Simulation summary

formula, symmetry, system, functional, result
trivanadium tetrasulfide (V3S4), P6_3/m, T = 600 K, DFT-r2SCAN, lattice thermal conductivity within one 100 nm grain (a) 1.5 W/(m K); lattice thermal conductivity within one 100 nm grain (b) 1.5 W/(m K); lattice thermal conductivity within one 100 nm grain (c) 3.3 W/(m K)
CuGaTeSe, I2_12_12_1, T = 300 K, r2SCAN+rVV10, lattice thermal conductivity within one 100 nm grain (a) 3.5 W/(m K); lattice thermal conductivity within one 100 nm grain (b) 3.6 W/(m K); lattice thermal conductivity within one 100 nm grain (c) 3.2 W/(m K)
SrI2-type europium(II) iodide, -, T = 300 K, r2SCAN+rVV10, lattice thermal conductivity within one 100 nm grain (a) 0.59 W/(m K); lattice thermal conductivity within one 100 nm grain (b) 0.40 W/(m K); lattice thermal conductivity within one 100 nm grain (c) 0.69 W/(m K)
TbAgTe2, P-42_1m, T = 300 K, r2SCAN+rVV10, lattice thermal conductivity within one 100 nm grain (a) 0.89 W/(m K); lattice thermal conductivity within one 100 nm grain (b) 0.89 W/(m K); lattice thermal conductivity within one 100 nm grain (c) 0.68 W/(m K)
orthorhombic perovskite NdRhO3, -, T = 600 K, DFT-r2SCAN, lattice thermal conductivity within one 100 nm grain (a) 3.3 W/(m K); lattice thermal conductivity within one 100 nm grain (b) 3.0 W/(m K); lattice thermal conductivity within one 100 nm grain (c) 2.8 W/(m K)
LaTi(PO4)2, C2, at 600 K, r2SCAN+U, lattice thermal conductivity within one 100 nm grain (a) 1.5 W/(m K); lattice thermal conductivity within one 100 nm grain (b) 1.9 W/(m K); lattice thermal conductivity within one 100 nm grain (c) 1.4 W/(m K)
manganese hexacyanoosmate(II) (Mn2Os(CN)6), P-31m, T = 300 K, DFT-r2SCAN, lattice thermal conductivity within one 100 nm grain (a) 1.9 W/(m K); lattice thermal conductivity within one 100 nm grain (b) 1.9 W/(m K)
TlCuZrS3, Cmcm, T = 300 K, DFT-r2SCAN, lattice thermal conductivity within one 100 nm grain (a) 2.4 W/(m K); lattice thermal conductivity within one 100 nm grain (b) 0.31 W/(m K); lattice thermal conductivity within one 100 nm grain (c) 1.9 W/(m K)